First-principles data

| Compound | Space group | System | Method | Remark | Substitutional energy [eV] |
|---|---|---|---|---|---|
| Sn$_2$Zn$_2$Rb$_3$Cs | Pm | Ga incorporated on the Zn sublattice (Ga$_{\mathrm{Zn}}$), 1 of 8 replaced | MACE-MPA-0 (machine-learned potential) | doubtful: it relaxed to a cell whose proportions differ from the given one's by over 8% | -0.05 |